Simulation summary

1. tetragonal PtPd2S3 (space group P4_2/mmc, no. 131): r2SCAN mass per unit volume 7.42 g cm⁻³, E_hull (compound itself excluded from the hull) 4 meV/atom, E_coh 4.27 eV/atom
2. orthorhombic MoSc2O6 (space group Pbcn, no. 60): r2SCAN mass per unit volume 4.47 g cm⁻³, E_hull (compound itself excluded from the hull) 19 meV/atom, E_coh 6.50 eV/atom